First-principles data

We ran SevenNet-l3i5 (machine-learned potential) on CaRhNiGe2 (space group I-4m2) and found that its unit cell volume (Z = 2) is 177.2 Å³. When TeO2 (space group Pnma) is calculated with r2SCAN+rVV10, the unit cell volume (12 atoms) is 170.9 Å³. We ran LDA on LaAuAl3 (space group I4mm) and found that its unit cell volume is 199.4 Å³ and its number of atoms in the cell is 10. When CsPaO3 (space group Pm-3m) is calculated with r2SCAN, the volume of the unit cell (Z = 1) is 86.95 Å³.